Calculations on Y2TaPt4Si3 in P-4m2 with r2SCAN yield an EFG tensor eigenvalue V_zz for Y of -3.69 ×10²¹ V/m², an Y quadrupolar asymmetry parameter η_Q of 0.23, an EFG tensor eigenvalue V_zz for Ta of -6.94 ×10²¹ V/m², a Ta quadrupolar asymmetry parameter η_Q of 0.00, an absolute value of eQV_zz/h at the tantalum nucleus of 532 MHz and a highest ν_NQR(Ta) of 114 MHz. Calculations on Rb2KMn3Br9 in R-3m with r2SCAN+U+rVV10 yield an EFG tensor eigenvalue V_zz for Rb of 0.93 ×10²¹ V/m², a Rb quadrupolar asymmetry parameter η_Q of 0.00, an absolute value of eQV_zz/h at the rubidium nucleus of 3.02 MHz, a highest ν_NQR(Rb) of 1.51 MHz, an EFG tensor eigenvalue V_zz for K of 0.35 ×10²¹ V/m² and a K quadrupolar asymmetry parameter η_Q of 0.00. With r2SCAN+U, we obtain for BaPuCl6 in R-3 an EFG tensor eigenvalue V_zz for Ba of -0.189 ×10²¹ V/m², a Ba quadrupolar asymmetry parameter η_Q of 0.00, an absolute value of eQV_zz/h at the barium nucleus of 1.08 MHz, a highest ν_NQR(Ba) of 0.539 MHz, an EFG tensor eigenvalue V_zz for Cl of 6.07 ×10²¹ V/m² and a Cl quadrupolar asymmetry parameter η_Q of 0.20. With r2SCAN, we obtain for Ag2Zn8Ga in C2/m an EFG tensor eigenvalue V_zz for Ag of -2.05 ×10²¹ V/m², an Ag quadrupolar asymmetry parameter η_Q of 0.25, an EFG tensor eigenvalue V_zz for Ga of 4.03 ×10²¹ V/m², a Ga quadrupolar asymmetry parameter η_Q of 0.75, an absolute value of eQV_zz/h at the gallium nucleus of 16.7 MHz and a highest ν_NQR(Ga) of 9.08 MHz. Calculations on ScMg3Ni4 in P4/mmm with r2SCAN yield an EFG tensor eigenvalue V_zz for Sc of 0.43 ×10²¹ V/m², a Sc quadrupolar asymmetry parameter η_Q of 0.00, an absolute value of eQV_zz/h at the scandium nucleus of 2.27 MHz and a highest ν_NQR(Sc) of 0.486 MHz. With r2SCAN, we obtain for Na2YF6 in P-62m an EFG tensor eigenvalue V_zz for Na of 0.88 ×10²¹ V/m², a Na quadrupolar asymmetry parameter η_Q of 0.00, an absolute value of eQV_zz/h at the sodium nucleus of 2.22 MHz, a highest ν_NQR(Na) of 1.11 MHz, an EFG tensor eigenvalue V_zz for Y of -1.10 ×10²¹ V/m² and an Y quadrupolar asymmetry parameter η_Q of 0.00. With r2SCAN+rVV10, we obtain for C12H8MnN4S2 in C2/c an EFG tensor eigenvalue V_zz for Mn of 9.24 ×10²¹ V/m², a Mn quadrupolar asymmetry parameter η_Q of 0.17, an absolute value of eQV_zz/h at the manganese nucleus of 73.7 MHz, a highest ν_NQR(Mn) of 22.0 MHz, an EFG tensor eigenvalue V_zz for S of 20.5 ×10²¹ V/m² and a S quadrupolar asymmetry parameter η_Q of 0.11. With r2SCAN, we obtain for Ca8AuZn2 in C2/m an EFG tensor eigenvalue V_zz for Zn of -2.63 ×10²¹ V/m², a Zn quadrupolar asymmetry parameter η_Q of 0.32, an absolute value of eQV_zz/h at the zinc nucleus of 7.77 MHz and a highest ν_NQR(Zn) of 2.29 MHz. With r2SCAN, we obtain for Mn3Ir4Al in Pmmm an EFG tensor eigenvalue V_zz for Al of -0.79 ×10²¹ V/m², an Al quadrupolar asymmetry parameter η_Q of 0.02, an absolute value of eQV_zz/h at the aluminum nucleus of 2.79 MHz and a highest ν_NQR(Al) of 0.838 MHz. With r2SCAN, we obtain for Sc4InGaC2 in P-6m2 an EFG tensor eigenvalue V_zz for In of -30.0 ×10²¹ V/m², an In quadrupolar asymmetry parameter η_Q of 0.00, an absolute value of eQV_zz/h at the indium nucleus of 560 MHz, a highest ν_NQR(In) of 93.4 MHz, an EFG tensor eigenvalue V_zz for Ga of -21.0 ×10²¹ V/m² and a Ga quadrupolar asymmetry parameter η_Q of 0.00. With r2SCAN+rVV10, we obtain for BiInSeS2 in P21/m an EFG tensor eigenvalue V_zz for Bi of 9.87 ×10²¹ V/m², a Bi quadrupolar asymmetry parameter η_Q of 0.49, an absolute value of eQV_zz/h at the bismuth nucleus of 101 MHz, a highest ν_NQR(Bi) of 16.4 MHz, an EFG tensor eigenvalue V_zz for In of -5.54 ×10²¹ V/m² and an In quadrupolar asymmetry parameter η_Q of 0.99. With r2SCAN+U, we obtain for Na2CuMnF8 in Cmmm an EFG tensor eigenvalue V_zz for Na of 0.80 ×10²¹ V/m², a Na quadrupolar asymmetry parameter η_Q of 0.62, an absolute value of eQV_zz/h at the sodium nucleus of 2.00 MHz, a highest ν_NQR(Na) of 1.06 MHz, an EFG tensor eigenvalue V_zz for Cu of 16.5 ×10²¹ V/m² and a Cu quadrupolar asymmetry parameter η_Q of 0.47. Calculations on Rb2Sc2HfS6 in C2/m with r2SCAN+rVV10 yield an EFG tensor eigenvalue V_zz for Rb of -7.36 ×10²¹ V/m², a Rb quadrupolar asymmetry parameter η_Q of 0.04, an absolute value of eQV_zz/h at the rubidium nucleus of 23.8 MHz, a highest ν_NQR(Rb) of 11.9 MHz, an EFG tensor eigenvalue V_zz for Sc of 0.168 ×10²¹ V/m² and a Sc quadrupolar asymmetry parameter η_Q of 0.51. Calculations on Cu6TaNbS8 in P-4m2 with r2SCAN yield an EFG tensor eigenvalue V_zz for Ta of -0.26 ×10²¹ V/m², a Ta quadrupolar asymmetry parameter η_Q of 0.00, an absolute value of eQV_zz/h at the tantalum nucleus of 20.1 MHz, a highest ν_NQR(Ta) of 4.31 MHz, an EFG tensor eigenvalue V_zz for Nb of 0.102 ×10²¹ V/m² and a Nb quadrupolar asymmetry parameter η_Q of 0.00. Calculations on RbInUCl6 in P-31c with r2SCAN+U yield an EFG tensor eigenvalue V_zz for Rb of 1.55 ×10²¹ V/m², a Rb quadrupolar asymmetry parameter η_Q of 0.00, an absolute value of eQV_zz/h at the rubidium nucleus of 5.01 MHz, a highest ν_NQR(Rb) of 2.50 MHz, an EFG tensor eigenvalue V_zz for In of 1.91 ×10²¹ V/m² and an In quadrupolar asymmetry parameter η_Q of 0.00. Calculations on K3Co2F7 in C2 with r2SCAN+U yield an EFG tensor eigenvalue V_zz for Co of 9.79 ×10²¹ V/m², a Co quadrupolar asymmetry parameter η_Q of 0.23, an absolute value of eQV_zz/h at the cobalt nucleus of 99.4 MHz and a highest ν_NQR(Co) of 21.2 MHz.